Simulation summary

| compound | symmetry | system | method | remark | formation enthalpy [eV] |
|---|---|---|---|---|---|
| hexagonal CuAl5 | P-6m2 | neutral Cu-on-Al antisite (CuAl) (site 2 of 3), 24-atom cell, Cu-rich growth conditions | PET-OMAD-S (machine-learned potential) | - | -0.02 |
| rhombohedral TiMo2Si2C5 | R3m | neutral Mo-site vacancy (VMo) (site 2 of 2), pure-element reservoirs, 40-atom supercell | HSE06 | doubtful: it includes the strain energy of another functional's geometry | 2.72 |
| tetragonal ordered Hf0.75Zr0.25O2 | P-42m | neutral Hf self-interstitial (Hf_i), pure-element reservoirs, 24-atom supercell | SevenNet-0 (machine-learned potential) | - | 4.88 |
| Pb4Se3Te | C2/m | neutral Te-on-Pb antisite (site 1 of 5), 32-atom cell, from the pure elements | HSE06 | - | 2.07 |
| monoclinic Sr2Cu2ThS5 | C2/m | neutral S-site vacancy (VS), S-rich chemical potentials | r2SCAN | - | 3.62 |
| rhombohedral Th8Tc3Te4S | R-3m | neutral Tc-site vacancy (VTc), Tc-rich chemical potentials | r²SCAN+rVV10 | - | 1.00 |
| triclinic In2Ga2Se5Te | P1 | neutral In self-interstitial (In_i), pure-element reservoirs, 30-atom supercell | optB88-vdW | doubtful: it includes the strain energy of another functional's geometry | 0.64 |
| Pb2UO2(PO4)2 | P-1 | neutral P vacancy, site 2i at 0.13 0.97 0.18, P-rich | r2SCAN | - | 11.28 |
| monoclinic Al3N2P | Cm | neutral P-site vacancy (VP) (site 1 of 2), pure-element reservoirs, 36-atom supercell | PBEsol+D3 | doubtful: it includes the strain energy of another functional's geometry | 1.82 |
| tetragonal AlTiTaO6 | P42nm | neutral Al-site vacancy (VAl), pure-element reservoirs, 36-atom supercell | PBEsol | doubtful | 12.08 |
| cubic Ta2NbRu | Fm-3m | neutral Ru-site vacancy (VRu), pure-element reservoirs, 32-atom supercell | r²SCAN+SOC | - | 5.11 |
| tetragonal NbIn | I4/mmm | neutral N in an interstitial position (N_i), 24-atom cell, Nb-rich growth conditions | r2SCAN | - | -0.84 |
| orthorhombic Sr3Pt2In2 | Pbcm | neutral In-site vacancy (VIn), 4d site (0.36, 0.9, 0.25), under In-rich conditions | r2SCAN | - | 1.61 |
| tetragonal Hf4ZrCN4 | I4mm | neutral C self-interstitial (C_i), pure-element reservoirs, 50-atom supercell | AM05 | doubtful: it includes the strain energy of another functional's geometry | 4.10 |
| LaNbO4 | P21 | neutral O vacancy (site 1 of 4), 24-atom cell, from the pure elements | HSE06 | - | 5.70 |
| tetragonal MgSc2RuC | P4/mmm | neutral Mg-site vacancy (VMg), pure-element reservoirs, 30-atom supercell | MACE-MPA-0 (machine-learned potential) | - | 1.02 |
| monoclinic Sc3Bi2Te | C2/m | neutral Te-site vacancy (VTe), Te-rich chemical potentials | r²SCAN+rVV10 | - | 4.14 |
| tetragonal BaZnIn6 | P4/mmm | neutral Ba self-interstitial (Ba_i), pure-element reservoirs, 32-atom supercell | HSE06 | doubtful: it includes the strain energy of another functional's geometry | 1.53 |
| hexagonal YPt2B | P6222 | neutral B-site vacancy (VB), B-rich chemical potentials | r2SCAN | - | 1.46 |
| tetragonal MoPd6Zn | P4/mmm | neutral B in an interstitial position (B_i), pure-element reservoirs, 32-atom supercell | r2SCAN | - | 0.24 |
| orthorhombic Ca(N3)2 (calcium azide) | Fddd | neutral N-site vacancy (VN), Wyckoff site 32h, x = 0.03, y = 0.31, z = 1.0, nitrogen-rich growth | r2SCAN | - | 0.64 |
| Ba2TaS2Se2 | I4/mmm | neutral Se vacancy, 35-atom cell, from the pure elements | PET-OMat-S (machine-learned potential) | - | 2.70 |
| Gd2BiO2 | I4/mmm | neutral O vacancy, O-rich | r2SCAN | - | 6.22 |
| Sb4SSe3Te2 | Cm | neutral S-on-Sb antisite (site 2 of 4), 30-atom cell, from the pure elements | LDA | doubtful: it includes the strain energy of another functional's geometry | 1.38 |